First-principles data

crystal, space group, method, Sommerfeld coefficient γ [mJ/(mol K²)]
rhombohedral Ac₂BiPo, R3̄m, PBEsol with the coupling to phonons, 5.35
tetragonal ScMg₂Zr₂, I4/mmm, PBEsol with the coupling to phonons, 18.60
Hf2TiNbGe2, P42/mmc, PBEsol with the coupling to phonons, 13.56
orthorhombic ReRh₂, Cmcm, PBEsol with the coupling to phonons, 6.87
tetragonal CuHgSe₂, P4̄m2, PBEsol with the coupling to phonons, 13.37
tetragonal Nb₃H, I4̄m2, PBEsol with the coupling to phonons, 12.31
ThRhP, I41md, PBEsol with the coupling to phonons, 8.29
cubic Ba₂CdBi, Fm3̄m, PBEsol with the coupling to phonons, 19.77
tetragonal CaIr₂Si₂, I4/mmm, PBEsol with the coupling to phonons, 3.92
TaV2Os, Fm-3m, PBEsol with the coupling to phonons, 4.90
cubic SrMg, Pm3̄m, PBEsol with the coupling to phonons, 5.88
La2In2I, P63/mmc, PBEsol with the coupling to phonons, 8.67
cubic CuAlSi, F4̄3m, PBEsol with the coupling to phonons, 2.19
hexagonal SrGaSi, P6̄m2, PBEsol with the coupling to phonons, 7.49
orthorhombic Mg₂Ir₃Ge, Cmmm, PBEsol with the coupling to phonons, 2.87
NiAs-type titanium monoarsenide, -, PBEsol with the coupling to phonons, 5.39
NaAcRh4, F-43m, PBEsol with the coupling to phonons, 99.57
cubic Li₂MgZn, Fm3̄m, PBEsol with the coupling to phonons, 5.01
rhombohedral La₂SeI, R3̄m, PBEsol with the coupling to phonons, 11.08
cubic Y₂TcH₆, Fm3̄m, PBEsol with the coupling to phonons, 37.13
hexagonal LaIr₃Ga₂, P6/mmm, PBEsol with the coupling to phonons, 26.12
tetragonal MoPd₄Pt₄, I4/mmm, PBEsol with the coupling to phonons, 21.44
hexagonal Ba₅Tl₂In₃Sn, P6̄m2, PBEsol with the coupling to phonons, 16.18
maslovite (BiPtTe), -, PBEsol with the coupling to phonons, 5.10